Simulation summary

With PET-MAD-S 1.6 (machine-learned potential), we obtain for GaIn5Sb6 [P31m] (remark: without LO-TO splitting) a top zone-centre optical mode of 196 cm⁻¹. With DFT (r2SCAN), we obtain for GaCu3 [I4/mmm] (remark: without LO-TO splitting) a top zone-centre optical mode of 233 cm⁻¹. With DFT (r2SCAN), we obtain for HfCr2S4 [C2/m] (remark: without LO-TO splitting) a top zone-centre optical mode of 360 cm⁻¹. Calculations on Co7Mo [P-6m2] with MACE-MPA-0 (machine-learned potential) (remark: without LO-TO splitting) yield a top zone-centre optical mode of 237 cm⁻¹. With SevenNet-0 (machine-learned potential), we obtain for Ta3Ti2 [C2/m] (remark: without LO-TO splitting) a top zone-centre optical mode of 160 cm⁻¹. Calculations on GaBiO3 [Cm] with DFT (LDA) (remark: doubtful; without LO-TO splitting) yield a top zone-centre optical mode of 639 cm⁻¹. With DFT (PBEsol), we obtain for Ca2AuSn [P4/mmm] (remark: without LO-TO splitting) a top zone-centre optical mode of 193 cm⁻¹. Calculations on PbLaSbO6 [P312] (biaxial ε_∥ = -1%, (11-20) plane) with DFT (r2SCAN) (remark: without LO-TO splitting) yield a top zone-centre optical mode of 664 cm⁻¹. Calculations on AlZnCu4 [C2/m] with DFT (r2SCAN) (remark: doubtful: it relaxed to a cell whose proportions differ from the given one's by over 8%; without LO-TO splitting) yield a top zone-centre optical mode of 310 cm⁻¹. Calculations on Zn3AuPd2 [P4/mmm] (at 5 GPa) with DFT (PBEsol) (remark: without LO-TO splitting) yield a top zone-centre optical mode of 221 cm⁻¹. With MACE-MPA-0 (machine-learned potential), we obtain for Pd6MnAl [P4/mmm] (remark: without LO-TO splitting) a top zone-centre optical mode of 211 cm⁻¹. Calculations on PbHgSe2 [Pmc2_1] with DFT (r2SCAN) (remark: without LO-TO splitting) yield a top zone-centre optical mode of 183 cm⁻¹.